Computed values

formula & space group & system & functional & electronic heat capacity coefficient γ [mJ/(mol K²)] \\
\hline
Cu$_2$Ni$_3$Co & P3m1, trigonal & -1.2% strain applied along the [11$\bar{2}$0] axis & PBEsol+DMFT & 55.248 \\